{"formula": "MgCu2-type ScNi2", "xc": "DFT-PBE", "volume of the conventional unit cell [Å³]": 330.1, "number of formula units Z": 8}
{"formula": "MnAsF2", "sg": "Pm, monoclinic", "xc": "r2SCAN+U+rVV10", "volume of the conventional unit cell (8 atoms) [Å³]": 146.9}
{"formula": "V4SiSnC2", "sg": "P-6m2", "xc": "r2SCAN+SOC", "volume of the conventional unit cell [Å³]": 98.07, "number of atoms in the cell": 8}
{"formula": "MnAt2", "sg": "P-3m1, trigonal", "xc": "r2SCAN+rVV10", "volume of the conventional unit cell [Å³]": 108.9, "number of atoms in the cell": 3}
{"formula": "Fe4CoNi3", "sg": "I4/mmm", "xc": "PET-OMat-S (machine-learned potential)", "volume of the conventional unit cell [Å³]": 179.6, "number of atoms in the cell": 16}
{"formula": "Ti3RhIr2Ga3", "sg": "P-62m, hexagonal", "xc": "DFT-r2SCAN", "volume of the conventional unit cell (9 atoms) [Å³]": 134.1}
{"formula": "Tl3PbBr5", "sg": "P212121", "xc": "r2SCAN+rVV10", "volume of the conventional unit cell [Å³]": 1161, "number of atoms in the cell": 36, "volume per atom [Å³]": 32.26}
{"formula": "MgTi2Ir3", "sg": "P4/mmm, tetragonal", "xc": "DFT-r2SCAN", "volume of the conventional unit cell [Å³]": 89.88, "number of formula units Z": 1}
{"formula": "BaS", "sg": "F-43m", "xc": "BEEF-vdW", "volume of the conventional unit cell (8 atoms) [Å³]": 354.4}
{"formula": "Sc2Cu3Si", "sg": "P63/mmc", "xc": "DFT-r2SCAN", "volume of the conventional unit cell [Å³]": 176.3, "number of formula units Z": 2}
{"formula": "Tl5Br2F3", "sg": "C2/m, monoclinic", "xc": "r2SCAN+rVV10", "volume of the conventional unit cell (Z = 2) [Å³]": 512.8}
{"formula": "WAl2", "sg": "Cmmm", "xc": "PET-OMat-S (machine-learned potential)", "remark": "doubtful: it relaxed to a cell whose proportions differ from the given one's by over 8%", "volume of the conventional unit cell [Å³]": 184.1, "number of formula units Z": 4, "volume per atom [Å³]": 15.34}
{"formula": "Tl2MoF5", "sg": "C2/c", "xc": "r2SCAN+U", "volume of the conventional unit cell [Å³]": 578.6, "number of formula units Z": 4}
{"formula": "IrAgCu2Al4", "sg": "P3m1, trigonal", "xc": "MACE-MPA-0 (machine-learned potential)", "volume of the conventional unit cell (8 atoms) [Å³]": 122.3, "volume per atom [Å³]": 15.29}
{"formula": "KNaAl2Te4", "sg": "P4/mcc, tetragonal", "xc": "r2SCAN+rVV10", "volume of the conventional unit cell [Å³]": 482.1, "number of formula units Z": 2}
{"formula": "Ag2ZnGa3", "sg": "Pmm2, orthorhombic", "xc": "DFT-r2SCAN", "volume of the conventional unit cell [Å³]": 104.4, "number of atoms in the cell": 6, "volume per atom [Å³]": 17.40}
{"formula": "NaRaI3", "sg": "Pnma, orthorhombic", "xc": "DFT-r2SCAN", "volume of the conventional unit cell [Å³]": 844.0, "number of formula units Z": 4}
{"formula": "ordered Sr0.5Ca0.5Si2", "sg": "P-3m1, trigonal", "xc": "PET-OMat-S (machine-learned potential)", "volume of the conventional unit cell (6 atoms) [Å³]": 134.9, "volume per atom [Å³]": 22.48}
{"formula": "Cs2AgFeCl6 double perovskite", "xc": "DFT-HSE06", "volume of the conventional unit cell [Å³]": 1118, "number of atoms in the cell": 40}
{"formula": "Pb2PtI6", "sg": "P-1, triclinic", "xc": "r2SCAN+rVV10", "volume of the conventional unit cell (18 atoms) [Å³]": 725.4}
{"formula": "Rb2AgCrF6", "sg": "Fm-3m, cubic", "xc": "DFT-PBE", "volume of the conventional unit cell (Z = 4) [Å³]": 672.7, "volume per atom [Å³]": 16.82}
{"formula": "MgZr5", "sg": "R3m, rhombohedral", "xc": "DFT-r2SCAN", "volume of the conventional unit cell (hexagonal axes) [Å³]": 827.3, "number of atoms in the cell": 36, "volume per atom [Å³]": 22.98}
{"formula": "ScCu2C2", "sg": "P-3m1, trigonal", "xc": "DFT-r2SCAN", "volume of the conventional unit cell (5 atoms) [Å³]": 54.25, "volume per atom [Å³]": 10.85}
{"formula": "Li4CaSe2I2", "sg": "P4/mmm, tetragonal", "xc": "MACE-MPA-0 (machine-learned potential)", "volume of the conventional unit cell [Å³]": 247.6, "number of atoms in the cell": 9}
{"formula": "SrTa2Cl12", "sg": "I-42d, tetragonal", "xc": "r2SCAN+rVV10", "volume of the conventional unit cell (60 atoms) [Å³]": 1643}
{"formula": "Sc3NCl3", "sg": "R-3, rhombohedral", "xc": "r2SCAN+rVV10", "volume of the conventional unit cell (hexagonal axes) [Å³]": 785.4, "number of formula units Z": 6, "volume per atom [Å³]": 18.70}
{"formula": "ordered Cd0.25Mg0.75S0.5Te0.5", "sg": "Pm, monoclinic", "xc": "DFT-PBEsol", "volume of the conventional unit cell (8 atoms) [Å³]": 223.9, "volume per atom [Å³]": 27.98}
{"formula": "Zr4CN3", "sg": "C2/m, monoclinic", "xc": "DFT-PBEsol", "volume of the conventional unit cell (16 atoms) [Å³]": 192.8}
{"formula": "GaS", "sg": "R-3m, rhombohedral", "xc": "optB88-vdW", "volume of the conventional unit cell (hexagonal axes) [Å³]": 267.5, "number of atoms in the cell": 12}
{"formula": "Ho", "sg": "R-3m", "xc": "DFT-r2SCAN", "volume of the conventional unit cell (hexagonal axes) [Å³]": 282.3, "number of atoms in the cell": 9}
{"formula": "WC-type MoC", "xc": "DFT-PBEsol", "volume of the conventional unit cell [Å³]": 20.31, "number of atoms in the cell": 2}
{"formula": "Au2Cu", "sg": "P-62m, hexagonal", "xc": "PET-OMat-S (machine-learned potential)", "volume of the conventional unit cell (Z = 3) [Å³]": 144.0}